{"formula": "LiNiGe3O8", "sg": "No. 7", "xc": "r²SCAN", "total spin moment per formula unit [μB]": 0.00}
{"formula": "SrNiO2", "sg": "No. 123", "xc": "GGA-PBEsol", "remark": "another spin order may be lower", "total spin moment per formula unit [μB]": 0.55}
{"formula": "CoRh5Al6", "sg": "No. 71", "xc": "r²SCAN", "total spin moment per formula unit [μB]": 0.00}
{"formula": "PtI2", "sg": "No. 84", "xc": "r²SCAN+rVV10", "total spin moment per formula unit [μB]": 0.00}
{"formula": "Pd6Zn2B", "sg": "No. 225", "xc": "r²SCAN", "total spin moment per formula unit [μB]": 0.00}
{"formula": "LiMgTi2N", "sg": "No. 156", "xc": "GGA-PBEsol", "total spin moment per formula unit [μB]": 0.00}
{"formula": "Mg2NiRu3Sn2", "sg": "No. 160", "xc": "r²SCAN", "total spin moment per formula unit [μB]": 0.00}
{"formula": "BaV2SnO6", "sg": "No. 123", "xc": "r²SCAN", "remark": "another spin order may be lower", "total spin moment per formula unit [μB]": 2.0}
{"formula": "TaMn4Pt15", "sg": "No. 123", "xc": "r²SCAN", "total spin moment per formula unit [μB]": 18.91}
{"formula": "Ga2GeO5", "sg": "Pnma", "xc": "r²SCAN", "total spin moment per formula unit [μB]": 0.00}
{"formula": "FeCoF6", "sg": "R-3", "xc": "HSE", "total spin moment per formula unit [μB]": 1.00}
{"formula": "Na3PtIn3O8", "sg": "No. 166", "xc": "r²SCAN", "total spin moment per formula unit [μB]": 0.00}
{"formula": "InNbO3", "sg": "R-3", "xc": "r²SCAN+rVV10", "total spin moment per formula unit [μB]": 0.00}
{"formula": "(C12H8Cl)Cl", "sg": "No. 4", "xc": "r²SCAN+D4", "total spin moment per formula unit [μB]": 0.00}
{"formula": "MnNi3", "sg": "P-6m2", "xc": "GGA-PBEsol", "remark": "another spin order may be lower", "total spin moment per formula unit [μB]": 1.59}
{"formula": "LiLuPt3Be13", "sg": "P3m1", "xc": "r²SCAN", "total spin moment per formula unit [μB]": 0.00}